Calculated properties

With r2SCAN, we obtain for Ba<sub>2</sub>Mn<sub>4</sub>GeP<sub>3</sub> (space group No. 123) a volume of 21.5 Å³ per atom.